formula; symmetry; theory; remark; result; experimental value
NpTlK2Te4; P2/m; r2SCAN+rVV10; -; "cohesive energy of the solid 3.37 eV atom⁻¹; DOS(E_F) 0.19 per eV per atom; unrenormalized Sommerfeld coefficient γ_0 3.68 mJ/(mol K²); calculated density 5.89 g/cc; energy of formation including the spin-orbit interaction -0.950 eV atom⁻¹"; -
Au4Zr; I4/m; r2SCAN; -; "E above hull 14 meV/atom; cohesive energy of the solid 4.33 eV atom⁻¹; DOS(E_F) 0.30 per eV per atom; unrenormalized Sommerfeld coefficient γ_0 3.50 mJ/(mol K²); calculated density 16.19 g/cc; energy of formation including the spin-orbit interaction -0.471 eV atom⁻¹"; -
bixbyite Al2O3; Ia-3; harmonic phonons in HSE06 (as a correction to r2SCAN's); -; "ω_upper/ω_lower of the lowest phonon gap (HSE06, 1 if none) 1; E_ZPE from HSE06 phonons 91.8 meV/atom; S_vib (298 K, HSE06) 53.0 J/(mol K); HSE06 harmonic constant-volume heat capacity C_V at 298 K 79.5 J/(mol K)"; "Al2O3 (phase not stated): heat capacity = 78 J/(mol K) (listed as alumina); Al2O3 (α (corundum), R-3c): standard entropy = 50.99 J/(mol K) (298 K)"
a-Mg-Cu-Au (21 at.% Cu and 9 at.% Au, balance Mg); -; r2SCAN; a learned potential made the glass; "vibrational entropy at 300 K 4.05 k_B per atom; energy of zero-point motion 32.5 meV/atom"; -
HfGeS; P4/nmm; r2SCAN; -; "phonon entropy at 50 K 6.3 J/(mol K); phonon entropy at 100 K 25.5 J/(mol K); phonon entropy at 200 K 62.1 J/(mol K); phonon entropy at 298 K 88.5 J/(mol K); phonon entropy at 600 K 138.6 J/(mol K); phonon entropy at 1000 K 176.4 J/(mol K)"; -
Rh5Cr; Cm; PBEsol+DMFT; -; electronic specific heat coefficient 22.080 mJ/(mol K²); -
Hf6PtAu; Pm-3; r2SCAN; -; "E above hull 64 meV/atom; cohesive energy of the solid 6.34 eV atom⁻¹; DOS(E_F) 0.94 per eV per atom; unrenormalized Sommerfeld coefficient γ_0 17.68 mJ/(mol K²); calculated density 15.35 g/cc; energy of formation including the spin-orbit interaction -0.445 eV atom⁻¹"; -
CoSr2B10; Pbam; r2SCAN; -; "E above hull 64 meV/atom; cohesive energy of the solid 5.82 eV atom⁻¹; DOS(E_F) 0.02 per eV per atom; unrenormalized Sommerfeld coefficient γ_0 0.8 mJ/(mol K²); calculated density 4.15 g/cc"; -
Mg2ZrPd; F-43m; r2SCAN; -; "E above hull 60 meV/atom; cohesive energy of the solid 3.64 eV atom⁻¹; DOS(E_F) 0.16 per eV per atom; unrenormalized Sommerfeld coefficient γ_0 1.52 mJ/(mol K²); calculated density 5.53 g/cc"; -
La2MgSn; Fm-3m; r2SCAN; -; "E above hull 98 meV/atom; cohesive energy of the solid 3.72 eV atom⁻¹; DOS(E_F) 0.63 per eV per atom; unrenormalized Sommerfeld coefficient γ_0 5.92 mJ/(mol K²); calculated density 5.70 g/cc; energy of formation including the spin-orbit interaction -0.509 eV atom⁻¹"; -
AgIn2Ga; Amm2; r2SCAN; -; "E above hull 75 meV/atom; cohesive energy of the solid 2.60 eV atom⁻¹; DOS(E_F) 0.37 per eV per atom; unrenormalized Sommerfeld coefficient γ_0 3.48 mJ/(mol K²); calculated density 7.69 g/cc"; -
Eu5O10Se2I3; C2/m; r2SCAN; -; "E above hull 0.0 meV/atom; cohesive energy of the solid 4.64 eV atom⁻¹; DOS(E_F) 0.55 per eV per atom; unrenormalized Sommerfeld coefficient γ_0 25.8 mJ/(mol K²); calculated density 6.28 g/cc; energy of formation including the spin-orbit interaction -2.248 eV atom⁻¹"; -
Zr3Ni2Si3Ge; Cm; PBEsol+DMFT; -; electronic specific heat coefficient 7.470 mJ/(mol K²); -
Ca3Pd4Sn4; I-43m; r2SCAN; -; "E above hull 113 meV/atom; cohesive energy of the solid 3.91 eV atom⁻¹; DOS(E_F) 0.51 per eV per atom; unrenormalized Sommerfeld coefficient γ_0 13.2 mJ/(mol K²); calculated density 6.37 g/cc; energy of formation including the spin-orbit interaction -0.665 eV atom⁻¹"; -
Ni2La2ON3; Fmmm; PBEsol+DMFT; -; electronic specific heat coefficient 10.784 mJ/(mol K²); -
La3Y2Co2; C2/m; r2SCAN; -; "E above hull 83 meV/atom; cohesive energy of the solid 4.20 eV atom⁻¹; DOS(E_F) 1.02 per eV per atom; unrenormalized Sommerfeld coefficient γ_0 16.87 mJ/(mol K²); calculated density 6.00 g/cc"; -